Simulation summary

Formula  Symmetry  Method  Cell volume V (hexagonal axes) [Å³]  Number of atoms in the cell
HgS4Te2Zn5  R3  Stillinger-Weber (force field)  853.4  36